[r2SCAN] tetragonal Cu2HfSi2 (space group #139): volume of the conventional unit cell (10 atoms) = 140.2 Å³
[PBEsol] rhombohedral Ru3MoSi4 (space group #146): conventional cell volume (hexagonal axes) = 315.9 Å³, number of formula units Z = 3, volume per atom = 13.16 Å³
[PBEsol] rhombohedral praseodymium aluminate: unit cell volume (hexagonal axes, 30 atoms) = 314.2 Å³
[r²SCAN+rVV10] trigonal In4Mg (space group #164): conventional cell volume = 123.0 Å³, number of atoms in the cell = 5
[r²SCAN+rVV10] rhombohedral ScCl3 (scandium(III) chloride) (space group #148): unit cell volume (hexagonal axes, Z = 6) = 613.1 Å³, volume per atom = 25.54 Å³
[r2SCAN] trigonal Al2Fe3Ge (space group #164): unit cell volume = 73.20 Å³, number of formula units Z = 1
[r²SCAN0] perovskite rubidium cobalt fluoride: cell volume = 68.90 Å³, number of formula units Z = 1
[rVV10] monoclinic ThMgI2Br4 (space group #12): volume of the unit cell (Z = 2) = 592.0 Å³, volume per atom = 37.00 Å³